With r2SCAN+D3(BJ), we obtain for Hf2TiTe6 [C2/m] a unit cell volume (18 atoms) of 548.5 Å³ and a volume per atom of 30.47 Å³.
With MACE-MPA-0 (machine-learned potential), we obtain for TaWAl10 [P312] a unit cell volume (12 atoms) of 184.6 Å³.
With AM05, we obtain for BaHOBr [P6_3mc] a unit cell volume (Z = 2) of 189.1 Å³.
Calculations on Ni2In [Fd-3m] with HSE06 yield a unit cell volume (Z = 8) of 326.9 Å³ and a volume per atom of 13.62 Å³.
Calculations on InB2 [P6/mmm] with PBEsol yield a unit cell volume (3 atoms) of 34.57 Å³.
With PBE, we obtain for Pr6Fe4Pt13 [Im-3m] a unit cell volume (46 atoms) of 912.2 Å³.
With LDA, we obtain for PTe [I4/mmm] a unit cell volume of 196.4 Å³ and a number of formula units Z of 4.
Calculations on In9Ta4F24 [P-1] with r2SCAN+rVV10 yield a unit cell volume of 639.0 Å³ and a number of formula units Z of 1.
With r²SCAN, we obtain for SnPtS4 [Imma] a unit cell volume (Z = 4) of 534.3 Å³.
With LDA, we obtain for B2 HfRu a unit cell volume (Z = 1) of 32.20 Å³.
With r²SCAN, we obtain for NaSrNbVO6 [Fdd2] a unit cell volume (160 atoms) of 1902 Å³.
With HISS, we obtain for Pt9AuSn2 [P4/mmm] a unit cell volume (12 atoms) of 190.2 Å³ and a volume per atom of 15.85 Å³.
Calculations on TiSn3O5 [R3] with r2SCAN+rVV10 yield a unit cell volume (hexagonal axes) of 438.2 Å³, a number of atoms in the cell of 27 and a volume per atom of 16.23 Å³.
Calculations on CaLaGa4 [F-43m] with LDA yield a unit cell volume of 478.6 Å³ and a number of atoms in the cell of 24.
Calculations on Ti6InBi [P-6m2] with HSE06 yield a unit cell volume (8 atoms) of 144.3 Å³ and a volume per atom of 18.04 Å³.
With PET-OMAD-S (machine-learned potential), we obtain for BaBe2PAs [I4mm] a unit cell volume of 183.8 Å³ and a number of atoms in the cell of 10.